- AgZn2InTe4 (I-42m): r2SCAN, harmonic maximum phonon frequency (r2SCAN) 189 cm-1, minimum r2SCAN phonon frequency at cell-doubling zone-boundary points (negative if imaginary) 33 cm-1, band-edge frequency ratio f_upper/f_lower of the first phononic bandgap calculated with r2SCAN (1 if no gap exists) 1.06, RMS displacement of In along one axis at 0 K (r2SCAN) 0.0429 Å, indium phonon band centre ωav (r2SCAN) 117 cm-1, mean force constant of In (r2SCAN) 116 N/m